Ti₆Ga₂Ge₄C₃ in No. 15; r2SCAN; calculated Eg: 0.0 eV
ordered Hg₀.₂₅Zn₀.₇₅CO₃ in No. 155; r²SCAN shifted to the HSE06 gap; no(589 nm): 1.90; refractive index along the c axis at 589 nm: 1.67